First-principles data

crystal & symmetry & case & method & remark & result \\
\hline
Pb3SSe2 & P21/m, monoclinic & (010) slab, 8.5 Å film & TPSS & - & surface electron affinity χ 3.28 eV \\
cerium titanium fluoride (CeTiF6) & Immm, orthorhombic & - & r2SCAN+U & - & VB effective density of states at 300 K 6.4e+20 cm^-3; ΔE to next VB (same spin) 0.07 eV \\
calcium niobium oxide (Ca4Nb2O9) & P3c1, trigonal & - & r²SCAN & - & modulus of rigidity (G) 60 GPa; Young's modulus 158 GPa \\
LaAu4Ag2 & I4/mmm & - & r2SCAN+SOC & - & volume 20.1 Å^3/atom \\
SrBaAsBr & R3m, rhombohedral & - & r2SCAN+rVV10 & - & dNN(Sr–As) 3.09 Å; dNN(Ba–As) 3.20 Å; dNN(Sr–Br) 3.36 Å \\
hafnium titanium fluoride (HfTiF6) & R-3m, rhombohedral & - & r2SCAN+U & - & mean Bader effective charge QB of Hf 2.92 e; mean Bader effective charge QB of Ti 1.74 e; mean Bader effective charge QB of F -0.78 e \\
CsEuTe2 & P63/mmc & - & v2-sregTM & - & computed bandgap energy 0.00 eV \\
Cu7Al3 & C2/m & - & r²SCAN & metallic, and in good metals electrons carry most of the heat & bulk modulus divided by modulus of rigidity 3.13; longitudinal wave speed cL 5.44 km/s; S-wave velocity VS 2.58 km/s; Debye sound velocity vD 2.90 km/s; Debye characteristic temperature 374 K; κph,min 1.1 W m⁻¹ K⁻¹ \\